r2SCAN predicts that amorphous As45S55 (remark: a learned potential made the glass) has a DC dielectric constant of 10.676.
r2SCAN gives melt-quenched amorphous Y$_{14.5}$Si$_{12.9}$Al$_{11.8}$O$_{51.7}$N$_{9.1}$ (remark: a learned potential made the glass) a DC dielectric constant of 11.2.
r2SCAN gives amorphous Hf41Al24Zr24Si11 oxide (remark: a learned potential made the glass) a DC dielectric constant of 15.562.
r2SCAN predicts that melt-quenched amorphous Y-La-Nb-O (cation ratio Y:La:Nb = 51:40:9) (remark: a learned potential made the glass) has a DC dielectric constant of 23.878.
r2SCAN gives melt-quenched amorphous Nb-La-O (cation ratio Nb:La = 53:47) (remark: a learned potential made the glass) a DC dielectric constant of 23.041.
r2SCAN predicts that melt-quenched amorphous SiC (mass density 2.539 g cm⁻³) (remark: a learned potential made the glass) has a DC dielectric constant of 12.611.
r2SCAN predicts that melt-quenched amorphous In-Sn-Zn-Ga-O (cation ratio In:Sn:Zn:Ga = 62:13:13:12) (remark: a learned potential made the glass) has a DC dielectric constant of 15.4.
r2SCAN gives melt-quenched amorphous Ta-Ba-Si-Zr-O (cation ratio Ta:Ba:Si:Zr = 51:25:17:7) (remark: a learned potential made the glass) a DC dielectric constant of 14.336.
r2SCAN gives amorphous La39Al31Hf30 oxide (remark: a learned potential made the glass) a DC dielectric constant of 17.571.
r2SCAN predicts that amorphous In80Si20 oxide (remark: a learned potential made the glass) has a DC dielectric constant of 14.602.
r2SCAN predicts that melt-quenched amorphous Sr-doped HfO$_{2}$ (24 cation % Sr) (remark: a learned potential made the glass) has a DC dielectric constant of 17.336.
r2SCAN predicts that amorphous Ge23Te60Se17 (remark: a learned potential made the glass) has a DC dielectric constant of 22.570.
r2SCAN gives amorphous Si64Zn23Zr13 oxide (remark: a learned potential made the glass) a DC dielectric constant of 6.546.
r2SCAN+rVV10 gives amorphous Ge20Se59Te21 (remark: a learned potential made the glass) a relative permittivity ε$_{r}$ (static) of 11.4.
r2SCAN gives amorphous Sn79In21 oxide (remark: a learned potential made the glass) a DC dielectric constant of 15.498.
r2SCAN gives amorphous Si57Hf29Pb14 oxide (remark: a learned potential made the glass) a DC dielectric constant of 8.687.